At the r²SCAN+rVV10 level, cubic La6Ga2NF (Fm-3m, #225) shows a reflectance (450 nm) of 59 %, a reflectance (550 nm) of 58 %, a reflectance (633 nm) of 65 % and a reflectance (650 nm) of 65 %.
According to r²SCAN+rVV10, monoclinic Sn6TeSe2S3 (C2/m, #12) has a reflectance (450 nm) of 51 %, a reflectance (550 nm) of 54 %, a reflectance (633 nm) of 54 % and a reflectance (650 nm) of 53 %.
According to r²SCAN, NbRh4In3 (I4/mmm) has a reflectance (450 nm) of 57 %, a reflectance (550 nm) of 58 %, a reflectance (633 nm) of 56 % and a reflectance (650 nm) of 56 %.
According to r²SCAN+rVV10, orthorhombic NaAg2Cl4 (Imma, #74) has a reflectance (450 nm) of 5 %, a reflectance (550 nm) of 5 %, a reflectance (633 nm) of 6 % and a reflectance (650 nm) of 7 %.